TaGe [P213] by r2SCAN -> lowest Drude plasma frequency in any crystal direction 4.37 eV, maximum directional plasma frequency ωp,max 4.37 eV, unscreened plasma frequency along a 4.37 eV, ωp (E ∥ b) 4.37 eV, ħω_p,c 4.37 eV, rms electron velocity at the Fermi level 6.36 10⁵ m/s